MS0 run on IrPdCuGa (F-43m) finished: cell volume V = 210.3 Å³, number of atoms in the cell = 16, volume per atom = 13.15 Å³
PET-OMAD-S (machine-learned potential) run on MgScInS4 (Imma) finished: cell volume V = 600.5 Å³, number of formula units Z = 4
PET-OMAD-S (machine-learned potential) run on orthorhombic PtNa2O2 (Immm, no. 71) finished: cell volume V (Z = 2) = 136.2 Å³
PBE+U run on rhombohedral WGd6O12 (R-3, no. 148) finished: cell volume V (hexagonal axes, 57 atoms) = 828.8 Å³
PBEsol+U+D4 run on rhombohedral erbium aluminate (R-3c, no. 167) finished: cell volume V (hexagonal axes) = 295.5 Å³, number of formula units Z = 6
r²SCAN+rVV10 run on monoclinic ordered BeTe0.6Se0.4 (C2, no. 5) finished: cell volume V (20 atoms) = 403.0 Å³
GFN1-xTB (tight binding) run on SnPbGe3Si3 (Pm) finished: cell volume V (8 atoms) = 210.6 Å³
DFT (r2SCAN) run on orthorhombic Ag10Mg3Y4 (Cmce, no. 64) finished: cell volume V (68 atoms) = 1402 Å³
DFT (r2SCAN) run on Ti4BN2 (Cmcm) finished: cell volume V = 307.4 Å³, number of atoms in the cell = 28
DFT (PBE) run on hexagonal vanadium monosulfide (P-6m2, no. 187) finished: cell volume V (2 atoms) = 26.50 Å³
r²SCAN+D3(BJ)-ATM run on rhombohedral SnSc2O (R-3m, no. 166) finished: cell volume V (hexagonal axes) = 199.2 Å³, number of formula units Z = 3
DFT (PBEsol) run on tetragonal Al3Rh2Ir (P4/mmm, no. 123) finished: cell volume V = 79.22 Å³, number of formula units Z = 1
DFT (r2SCAN) run on cubic TcV (Fd-3m, no. 227) finished: cell volume V = 221.0 Å³, number of formula units Z = 8
DFT (r2SCAN) run on tetragonal CuPtRhFe (P4mm, no. 99) finished: cell volume V = 214.1 Å³, number of formula units Z = 4
DFT (r2SCAN) run on Rb2Si4O9 (R-3m) finished: cell volume V (hexagonal axes, 45 atoms) = 592.2 Å³
DFT (PBE) run on trigonal Hg3S2Se (P3m1, no. 156) finished: cell volume V = 337.5 Å³, number of formula units Z = 2, volume per atom = 28.12 Å³